Calculated properties

Mg<sub>4</sub>P<sub>6</sub>N<sub>12</sub>S in I-43m, #217 was studied in r²SCAN + spin-orbit coupling, where its valence-band spin splitting equals 0.00 meV and its spin splitting of the conduction band equals 0.00 meV.

PH<sub>4</sub>I in P4/nmm, #129 was studied in r²SCAN + spin-orbit coupling, where its valence-band spin splitting equals 0.00 meV, its valence-band spin-splitting strength α<sub>v</sub> equals 0.00 eV Å, its spin splitting of the conduction band equals 0.00 meV and its spin-splitting coefficient α for conduction electrons equals 0.00 eV Å.

Within r²SCAN + spin-orbit coupling, TiSnGeO<sub>6</sub> in P-31c, #163 is found to have a valence-band spin splitting of 0.00 meV, a valence-band spin-splitting strength α<sub>v</sub> of 0.00 eV Å, a spin splitting of the conduction band of 0.00 meV and a spin-splitting coefficient α for conduction electrons of 0.00 eV Å.

Tl2Cu2SnBr6 in C2/m was studied in r²SCAN + spin-orbit coupling, where its valence-band spin splitting equals 0.00 meV, its valence-band spin-splitting strength α<sub>v</sub> equals 0.00 eV Å, its spin splitting of the conduction band equals 0.00 meV and its spin-splitting coefficient α for conduction electrons equals 0.00 eV Å.

C<sub>16</sub>H<sub>12</sub>F<sub>3</sub>NO<sub>4</sub> in P-1, #2 was studied in r²SCAN + spin-orbit coupling, where its valence-band spin splitting equals 0.00 meV, its valence-band spin-splitting strength α<sub>v</sub> equals 0.00 eV Å, its spin splitting of the conduction band equals 0.00 meV and its spin-splitting coefficient α for conduction electrons equals 0.00 eV Å.

(NH<sub>4</sub>)<sub>2</sub>S in Fm-3m, #225 was studied in r²SCAN + spin-orbit coupling, where its valence-band spin splitting equals 0.00 meV, its valence-band spin-splitting strength α<sub>v</sub> equals 0.00 eV Å, its spin splitting of the conduction band equals 0.00 meV and its spin-splitting coefficient α for conduction electrons equals 0.00 eV Å.

Within r²SCAN + spin-orbit coupling, lithium tetraiodoindate in P2<sub>1</sub>/c, #14 is found to have a valence-band spin splitting of 0.00 meV, a valence-band spin-splitting strength α<sub>v</sub> of 0.00 eV Å, a spin splitting of the conduction band of 0.00 meV and a spin-splitting coefficient α for conduction electrons of 0.00 eV Å.

Within r²SCAN + spin-orbit coupling, Y<sub>2</sub>MgS<sub>4</sub> in Cmc2<sub>1</sub>, #36 is found to have a valence-band spin splitting of 6 meV and a spin splitting of the conduction band of 0.00 meV.

Li<sub>3</sub>TlTiS<sub>4</sub> in P-43m, #215 was studied in r²SCAN + spin-orbit coupling, where its valence-band spin splitting equals 0.00 meV, its spin splitting of the conduction band equals 150 meV and its spin-splitting coefficient α for conduction electrons equals 0.67 eV Å.

CaBi<sub>2</sub>B<sub>4</sub>O<sub>10</sub> in P-1, #2 was studied in r²SCAN + spin-orbit coupling, where its valence-band spin splitting equals 0.00 meV, its valence-band spin-splitting strength α<sub>v</sub> equals 0.00 eV Å, its spin splitting of the conduction band equals 0.00 meV and its spin-splitting coefficient α for conduction electrons equals 0.00 eV Å.

PdZrSe<sub>2</sub> in P2<sub>1</sub>/c, #14 was studied in r²SCAN + spin-orbit coupling, where its valence-band spin splitting equals 0.00 meV, its valence-band spin-splitting strength α<sub>v</sub> equals 0.00 eV Å, its spin splitting of the conduction band equals 0.00 meV and its spin-splitting coefficient α for conduction electrons equals 0.00 eV Å.

TlCeS<sub>2</sub>Cl in P2<sub>1</sub>/m, #11 was studied in r²SCAN + spin-orbit coupling, where its valence-band spin splitting equals 0.00 meV, its valence-band spin-splitting strength α<sub>v</sub> equals 0.00 eV Å, its spin splitting of the conduction band equals 0.00 meV and its spin-splitting coefficient α for conduction electrons equals 0.00 eV Å.

Within r²SCAN + spin-orbit coupling, TlHP<sub>2</sub>O<sub>6</sub> in P-1, #2 is found to have a valence-band spin splitting of 0.00 meV, a valence-band spin-splitting strength α<sub>v</sub> of 0.00 eV Å, a spin splitting of the conduction band of 0.00 meV and a spin-splitting coefficient α for conduction electrons of 0.00 eV Å.

Within r²SCAN + spin-orbit coupling, Cs<sub>2</sub>TiBr<sub>4</sub>Cl<sub>2</sub> in C2/m, #12 is found to have a valence-band spin splitting of 0.00 meV, a valence-band spin-splitting strength α<sub>v</sub> of 0.00 eV Å, a spin splitting of the conduction band of 0.00 meV and a spin-splitting coefficient α for conduction electrons of 0.00 eV Å.

Na3InCl6 in P-31c was studied in r²SCAN + spin-orbit coupling, where its valence-band spin splitting equals 0.00 meV, its valence-band spin-splitting strength α<sub>v</sub> equals 0.00 eV Å, its spin splitting of the conduction band equals 0.00 meV and its spin-splitting coefficient α for conduction electrons equals 0.00 eV Å.

BaIn2ZrF8 in P2/m was studied in r²SCAN + spin-orbit coupling, where its valence-band spin splitting equals 0.00 meV, its valence-band spin-splitting strength α<sub>v</sub> equals 0.00 eV Å, its spin splitting of the conduction band equals 0.00 meV and its spin-splitting coefficient α for conduction electrons equals 0.00 eV Å.

Cs4Rb3NaBr8 in R-3m was studied in r²SCAN + spin-orbit coupling, where its valence-band spin splitting equals 0.00 meV, its valence-band spin-splitting strength α<sub>v</sub> equals 0.00 eV Å, its spin splitting of the conduction band equals 0.00 meV and its spin-splitting coefficient α for conduction electrons equals 0.00 eV Å.

Na<sub>5</sub>HF<sub>4</sub> in R-3m, #166 was studied in r²SCAN + spin-orbit coupling, where its valence-band spin splitting equals 0.00 meV, its valence-band spin-splitting strength α<sub>v</sub> equals 0.00 eV Å, its spin splitting of the conduction band equals 0.00 meV and its spin-splitting coefficient α for conduction electrons equals 0.00 eV Å.

C<sub>3</sub>H<sub>6</sub>BiI<sub>2</sub>NS<sub>2</sub> in C2/c, #15 was studied in r²SCAN + spin-orbit coupling, where its valence-band spin splitting equals 0.00 meV, its valence-band spin-splitting strength α<sub>v</sub> equals 0.00 eV Å, its spin splitting of the conduction band equals 0.00 meV and its spin-splitting coefficient α for conduction electrons equals 0.00 eV Å.

Within r²SCAN + spin-orbit coupling, Sr<sub>8</sub>AsP<sub>3</sub>Br<sub>4</sub> in R-3m, #166 is found to have a valence-band spin splitting of 0.00 meV, a valence-band spin-splitting strength α<sub>v</sub> of 0.00 eV Å, a spin splitting of the conduction band of 0.00 meV and a spin-splitting coefficient α for conduction electrons of 0.00 eV Å.

Within r²SCAN + spin-orbit coupling, Na3WO3F3 in R3 is found to have a valence-band spin splitting of 5 meV and a spin splitting of the conduction band of 0.00 meV.

Within r²SCAN + spin-orbit coupling, K<sub>3</sub>Cu<sub>3</sub>Ta<sub>2</sub>Se<sub>8</sub> in C2/c, #15 is found to have a valence-band spin splitting of 0.00 meV, a valence-band spin-splitting strength α<sub>v</sub> of 0.00 eV Å, a spin splitting of the conduction band of 0.00 meV and a spin-splitting coefficient α for conduction electrons of 0.00 eV Å.

Within r²SCAN + spin-orbit coupling, beryllium selenide in P4<sub>2</sub>/mnm, #136 is found to have a valence-band spin splitting of 0.00 meV, a valence-band spin-splitting strength α<sub>v</sub> of 0.00 eV Å, a spin splitting of the conduction band of 0.00 meV and a spin-splitting coefficient α for conduction electrons of 0.00 eV Å.